rhombohedral Ir3 Zn4 [R-3m, no. 166] | PET-OMat-S (machine-learned potential) | volume of the conventional unit cell (hexagonal axes, 21 atoms): 321.3 Å³
calcite-type AlBO3 [R-3c] | PBEsol | cell volume V (hexagonal axes, 30 atoms): 238.3 Å³
monoclinic B1 Bi1 Ca1 S4 [C2/m, no. 12] | r2SCAN+D3(BJ) | unit cell volume (28 atoms): 643.2 Å³
orthorhombic Cl3 Fr1 [Pnma, no. 62] | r2SCAN+rVV10 | volume of the unit cell (Z = 4): 546.9 Å³ | volume per atom: 34.18 Å³
epsilon-ZrH2 [I4/mmm, no. 139] | PBE | cell volume: 55.20 Å³ | number of formula units Z: 2
tetragonal Ag3 Ti2 [I4/mmm, no. 139] | PET-OMat-S (machine-learned potential) | cell volume V (Z = 2): 174.7 Å³
tetragonal Hg1 Mg4 Se1 Te4 [I-4, no. 82] | MACE-MPA-0 (machine-learned potential) | volume of the unit cell: 667.6 Å³ | number of formula units Z: 2
scheelite LaNbO4 | PBEsol | unit cell volume: 331.6 Å³ | number of atoms in the cell: 24